Computed values

Formula	Symmetry	Case	Functional	Remark	Result
Re5Si	Cmmm	-	DFT-PBEsol	-	density of electronic states g(E) within roughly 0.2 eV on either side of the Fermi level 1.017 states/eV per atom
ZrRh2Pd	P4/mmm	-	r2SCAN-L	-	density of electronic states g(E) within roughly 0.2 eV on either side of the Fermi level 1.032 states/eV per atom; average Fermi velocity 3.463 10⁵ m/s
HfAg	P4/nmm	shear strain of +0.75% between the [100] and [001] directions	DFT-r2SCAN	-	density of electronic states g(E) within roughly 0.2 eV on either side of the Fermi level 0.524 states/eV per atom; average Fermi velocity 4.779 10⁵ m/s; strain energy 0.263 meV atom⁻¹; shear stress 0.567 GPa
Pd5Ni7	-	slab cut parallel to the (100) plane, t_film ≈ 12 Å, surface ∥ parent {10-12}_hex, Ge replacing the outermost Pd	DFT-PBEsol	-	density of electronic states g(E) within roughly 0.2 eV on either side of the Fermi level 1.554 states/eV per atom; near-EF spin polarization -68.18 %; maximum local spin moment 0.783 Bohr magnetons
TaSn	P213	-	DFT (LDA)	-	density of electronic states g(E) within roughly 0.2 eV on either side of the Fermi level 0.385 states/eV per atom
SrPt3Ga2	P6/mmm	-	SCAN	-	density of electronic states g(E) within roughly 0.2 eV on either side of the Fermi level 0.248 states/eV per atom
Sn2SiGe3	P3m1	-	optB88-vdW	-	density of electronic states g(E) within roughly 0.2 eV on either side of the Fermi level 0.063 states/eV per atom
VAu7	Fm-3m	-	DFT-HSE06	-	density of electronic states g(E) within roughly 0.2 eV on either side of the Fermi level 0.316 states/eV per atom; near-EF spin polarization -1.72 %; maximum local spin moment 2.666 Bohr magnetons
In2AuAg	Fm-3m	at the lattice parameters of Mg2AuAg	DFT-r2SCAN	-	density of electronic states g(E) within roughly 0.2 eV on either side of the Fermi level 0.391 states/eV per atom; intraband plasma frequency ωp (isotropic average) 8.486 eV; orientation-averaged ρλ product 7.990 10⁻¹⁶ Ω m²
CoBiS	Pmn21	-	r2SCAN+SOC	-	density of electronic states g(E) within roughly 0.2 eV on either side of the Fermi level 0.299 states/eV per atom
NiAs-type NbS	-	uniaxial [1-100] strain of +1%	DFT-HSE06	-	density of electronic states g(E) within roughly 0.2 eV on either side of the Fermi level 0.546 states/eV per atom; average Fermi velocity 6.588 10⁵ m/s; strain energy 0.977 meV atom⁻¹; uniaxial stress σ (positive in tension) 2.056 GPa
Ti3S2Se4	P3m1	-	optB88-vdW	-	density of electronic states g(E) within roughly 0.2 eV on either side of the Fermi level 0.278 states/eV per atom
MoAs2	C2/m	started as C2/m	DFT-PBEsol	-	density of electronic states g(E) within roughly 0.2 eV on either side of the Fermi level 0.349 states/eV per atom; arithmetic mean of the Voigt and Reuss shear moduli 95.47 GPa; Hill-averaged Young's modulus 237.9 GPa; Voigt-Reuss-Hill Poisson ratio ν_VRH 0.246; aggregate compressional wave velocity VP 5.882 km s⁻¹; speed of sound (shear waves, polycrystal) 3.413 km s⁻¹
CsLaPb2O6	P4/mmm	-	vdW-DF-cx	-	density of electronic states g(E) within roughly 0.2 eV on either side of the Fermi level 0.263 states/eV per atom
Ni5Al3	Cmmm	+1% (010) biaxial strain	OFR2	-	density of electronic states g(E) within roughly 0.2 eV on either side of the Fermi level 0.475 states/eV per atom; strain energy 1.522 meV atom⁻¹; mean in-plane normal stress in the tension-positive convention 2.476 GPa
Cr6IrRh	Pm-3	+2% (001) biaxial strain	v2-sregTM	-	density of electronic states g(E) within roughly 0.2 eV on either side of the Fermi level 1.575 states/eV per atom
L10 VIr	-	-	DFT-PBEsol	-	density of electronic states g(E) within roughly 0.2 eV on either side of the Fermi level 1.079 states/eV per atom; average Fermi velocity 4.504 10⁵ m/s; arithmetic mean of the Voigt and Reuss shear moduli 136.3 GPa; Hill-averaged Young's modulus 355.4 GPa; elastic constant C11 548.0 GPa; elastic constant C12 122.6 GPa
ordered TiTe0.5Se0.5	P-6m2	at the lattice parameters of Zr2TeSe	DFT-r2SCAN	-	density of electronic states g(E) within roughly 0.2 eV on either side of the Fermi level 0.697 states/eV per atom; average Fermi velocity 2.112 10⁵ m/s
LaRu3Ni2	P6/mmm	-	DFT-HSE06	-	density of electronic states g(E) within roughly 0.2 eV on either side of the Fermi level 0.691 states/eV per atom
Zr2TiN	Immm	(100) face, slab thickness = 8.2 Å	DFT-PBEsol	-	density of electronic states g(E) within roughly 0.2 eV on either side of the Fermi level 0.968 states/eV per atom
MgZr2Rh	P4mm	at 4.5 GPa	optB88-vdW	-	density of electronic states g(E) within roughly 0.2 eV on either side of the Fermi level 0.493 states/eV per atom; average Fermi velocity 4.067 10⁵ m/s
Mn2InGe	I4mm	-	DFT-HSE06	doubtful: it relaxed to a cell whose proportions differ from the given one's by over 8%	density of electronic states g(E) within roughly 0.2 eV on either side of the Fermi level 0.447 states/eV per atom; near-EF spin polarization -37.98 %; maximum local spin moment 4.295 Bohr magnetons
AlCu5	P2/m	-	vdW-DF2	-	density of electronic states g(E) within roughly 0.2 eV on either side of the Fermi level 0.297 states/eV per atom
Mo3Ru4Zn	R-3m	-	r2SCAN+SOC	-	density of electronic states g(E) within roughly 0.2 eV on either side of the Fermi level 1.025 states/eV per atom
YScAsTe	R3m	-	AM05	-	density of electronic states g(E) within roughly 0.2 eV on either side of the Fermi level 0.525 states/eV per atom; average Fermi velocity 3.643 10⁵ m/s
LaAlGe	P-6m2	-	DFT-r2SCAN	-	density of electronic states g(E) within roughly 0.2 eV on either side of the Fermi level 0.208 states/eV per atom; average Fermi velocity 3.952 10⁵ m/s
ZrRhPdAu	Pmmm	-	vdW-DF-cx	-	density of electronic states g(E) within roughly 0.2 eV on either side of the Fermi level 0.218 states/eV per atom; average Fermi velocity 3.455 10⁵ m/s
V4FeS4	I4/m	-	DFT-r2SCAN	-	density of electronic states g(E) within roughly 0.2 eV on either side of the Fermi level 0.584 states/eV per atom; near-EF spin polarization 4.47 %; maximum local spin moment 2.463 Bohr magnetons
V2NbGa2	P4/mbm	-2.4% uniaxial strain along [110]	v2-sregTM	-	density of electronic states g(E) within roughly 0.2 eV on either side of the Fermi level 0.497 states/eV per atom
YMnFeSi2	I-4m2	-	DFT-r2SCAN	-	density of electronic states g(E) within roughly 0.2 eV on either side of the Fermi level 0.337 states/eV per atom; near-EF spin polarization 0.25 %; maximum local spin moment 2.828 Bohr magnetons
FePt4Zn	P4/mmm	-4.5% biaxial strain in the (001) plane, other dimensions held	SCAN+rVV10	-	density of electronic states g(E) within roughly 0.2 eV on either side of the Fermi level 0.451 states/eV per atom; near-EF spin polarization -18.51 %; maximum local spin moment 3.106 Bohr magnetons; strain energy 118.9 meV atom⁻¹; mean in-plane normal stress in the tension-positive convention -34.86 GPa
IrPtNi3Al5	P4mm	+2.4% equibiaxial strain in (001), other strain components zero	TASK	-	density of electronic states g(E) within roughly 0.2 eV on either side of the Fermi level 0.314 states/eV per atom